First-principles data

1. trigonal SnTe (space group No. 156): r2SCAN+rVV10 average DOS within approximately ±0.4 eV of the Fermi level 0.116 states/eV per atom, highest zone-center phonon frequency of the computed cell 162.2 1/cm
2. rhombohedral NaTbS2 (space group No. 166): DFT-HSE06 maximum spin magnetic moment on a single atom 5.899 Bohr magnetons
3. orthorhombic Sb2Se3 (space group No. 43), p-type transport: r2SCAN + SOC (remark: The undoped crystal's own electrons and holes change the coefficient by 10 μV/K or more up to 10¹⁸ per cm³ at 300 K, up to 10¹⁹ at 600 K and up to 10²⁰ at 900 K, and the second set's often at heavier doping and lower temperature too. Those values, of which some even have their sign reversed, hang on the gap, and on giving electrons and holes the same relaxation time. r2SCAN usually makes a gap too narrow. HSE06 gives these bands a gap of 0.39 eV) thermoelectric power (TEP) at 300 K with doping of 1e+18 per cubic centimetre 352 μV K⁻¹, thermoelectric power (TEP) at 300 K with doping of 1e+19 per cubic centimetre 189 μV K⁻¹, thermoelectric power (TEP) at 300 K with doping of 1e+20 per cubic centimetre 97 μV K⁻¹, thermoelectric power (TEP) at 300 K with doping of 1e+21 per cubic centimetre 50 μV K⁻¹
4. tetragonal SrPtGe3 (space group No. 107): DFT-HSE06 (remark: without LO-TO splitting) highest optical phonon frequency at Γ 221 1/cm
5. orthorhombic K2ThF6 (space group No. 71): DFT-r2SCAN ⟨q_Bader⟩(K) 0.90 e, ⟨q_Bader⟩(Th) 3.01 e, ⟨q_Bader⟩(F) -0.80 e
6. orthorhombic NaCaVO4 (space group No. 63): DFT-r2SCAN lattice vibrational free energy at 50 K 66 meV/atom, lattice vibrational free energy at 100 K 64 meV/atom, lattice vibrational free energy at 200 K 53 meV/atom, lattice vibrational free energy at 298 K 35 meV/atom, lattice vibrational free energy at 600 K -58 meV/atom, lattice vibrational free energy at 1000 K -237 meV/atom
7. LaNiIr2 (space group R-3m): DFT-r2SCAN bare Drude plasma energy 2.88 eV, smallest principal Drude plasma energy ħω_p 2.55 eV, lowest bulk plasmon energy 13.15 eV, plasmonic figure of merit −ε′/ε″ at 633 nm 0.29, solar absorptance at zero transmittance 35 %, visible light transmittance of a 10 nm film 17 %
8. tetragonal Tl2GeTe5 (space group No. 127): r2SCAN+rVV10 crystallographic density D_x 7.19 g/cc, formation energy ΔE_cp relative to the most competing phases -3 meV/atom, crystal binding energy relative to isolated atoms 2.85 eV/atom; vs observed: density = 7.34 g/cm³ (tetragonal, X-ray density)
9. monoclinic ZrAsO4 (space group No. 8), calculated at 600 K: DFT-r2SCAN median MFP of heat-carrying phonons 9.9 nm, thermal-conductivity-weighted median phonon group velocity 2.8 km/s, median relaxation time τ of the heat carriers 3.2 ps
10. monoclinic Ti2Al5 (space group No. 12): r2SCAN+rVV10 average volume per atom 15.8 Å3/atom
11. orthorhombic Sr2Pd5Pt5 (space group No. 47): DFT-r2SCAN Pd 4d PDOS per atom integrated over occupied states 9.3, occupied Pd 4d band centre relative to E_F -2.64 eV, Pt 5d PDOS per atom integrated over occupied states 9.0, occupied Pt 5d band centre relative to E_F -3.04 eV
12. Pm-3m YMg(100) on Pnma Ca2Sn(001): r2SCAN+rVV10 (remark: this method failed a lab check: work of separation) work of separation W_sep 1.22 J/m2
13. tetragonal CsZn4BiAs2 (space group No. 123): DFT-HSE06 average volume per atom 25.9 Å3/atom
14. monoclinic Sc6TeSe5 (space group No. 12): DFT-r2SCAN λ_dip (reflectance) 470 nm, dip reflectance 8 %
15. tavorite Fe(SO4)F (space group No. 15): r2SCAN+U bulk modulus B_0 65 GPa
16. Cs2RbIn9 (space group I-4m2): DFT-r2SCAN average volume per atom 35.6 Å3/atom
17. tetragonal PdAg2Zn (space group No. 123): DFT-r2SCAN imaginary part of the interband dielectric function at 0.5 eV 32, imaginary part of the interband dielectric function at 0.75 eV 34, imaginary part of the interband dielectric function at 1 eV 36, imaginary part of the interband dielectric function at 1.25 eV 28, imaginary part of the interband dielectric function at 1.5 eV 21, imaginary part of the interband dielectric function at 2 eV 15
18. Mg6ZnCrO8 (space group P4/mmm): r2SCAN+U Cr quadrupolar coupling magnitude 9.74 MHz, maximum chromium nuclear quadrupole resonance (NQR) frequency 4.87 MHz
19. orthorhombic SrCr2O4 (space group No. 62): r2SCAN+U computed direct band gap 2.49 eV
20. monoclinic Cs3K3CoF8 (space group No. 12): DFT-HSE06 computed bandgap 3.88 eV
21. MgMnP2O7 (space group C2): r2SCAN+U mean phonon frequency ⟨ω⟩ for Mg atoms 313 1/cm, mean phonon frequency ⟨ω⟩ for Mn atoms 176 1/cm, mean phonon frequency ⟨ω⟩ for P atoms 647 1/cm, mean phonon frequency ⟨ω⟩ for O atoms 524 1/cm
22. hexagonal Nb2Fe3Zn (space group No. 194): DFT-r2SCAN density of states at the Fermi energy 0.84 per eV per atom
23. orthorhombic YCoB2 (space group No. 62): DFT-r2SCAN mean atoms-in-molecules (AIM) basin volume for Y 13.3 Å³, mean atoms-in-molecules (AIM) basin volume for Co 12.9 Å³, mean atoms-in-molecules (AIM) basin volume for B 9.9 Å³
24. TaAsS (space group Immm): DFT-HSE06 average volume per atom 17.3 Å3/atom